With DFT-PBEsol, we obtain for TlGa3AlP5 (R3m) a cell volume (hexagonal axes) of 643.3 Å³ and a number of formula units Z of 3. Calculations on wurtzite ZnSe (P63mc) with r2SCAN+rVV10 yield a cell volume of 89.80 Å³, a number of formula units Z of 2 and a volume per atom of 22.45 Å³. Calculations on lutetium disilicate (Lu₂Si₂O₇) (P4₃2₁2, #96) with DFT-r2SCAN yield a cell volume of 513.5 Å³ and a number of atoms in the cell of 44. Calculations on TiGeO4 (P21/c) with DFT-r2SCAN yield a cell volume of 118.3 Å³ and a number of atoms in the cell of 12. With r2SCAN+U+rVV10, we obtain for Fe₂CrCl₈ (Cm, #8) a cell volume (Z = 2) of 549.8 Å³ and a volume per atom of 24.99 Å³. With r2SCAN+U, we obtain for TiV₂O₄ (P3̄m1, #164) a cell volume (14 atoms) of 164.8 Å³. Calculations on CsK₂ (P6₃/mmc, #194) with DFT (LDA) yield a cell volume of 885.6 Å³ and a number of atoms in the cell of 12. With HSE06+D3, we obtain for 2H-WS2 (P63/mmc) a cell volume (6 atoms) of 107.7 Å³ and a volume per atom of 17.95 Å³. Calculations on Ag₂NbO₃ (P2₁/c, #14) with DFT-r2SCAN yield a cell volume (24 atoms) of 340.3 Å³. With r2SCAN+rVV10, we obtain for Ge₂Te₃ (C2/m, #12) a cell volume of 705.8 Å³ and a number of formula units Z of 4. Calculations on Li2GeMoO6 (R-3) with PET-OMAD-S (machine-learned potential) yield a cell volume (hexagonal axes, Z = 3) of 285.1 Å³. Calculations on Fe₂NiZnN (P4/mmm, #123) with SOGGA yield a cell volume (Z = 1) of 51.43 Å³ and a volume per atom of 10.29 Å³.